Computed values

Formula & Symmetry & Case & Theory & Mean electron effective mass [m_e] \\
\hline
Br6Cs2SrZn & Fm-3m & - & r2SCAN & 0.35 \\
LiLu2NbO6 & P21/c & +0.8% biaxial strain in the (010) plane & r2SCAN & 1.39 \\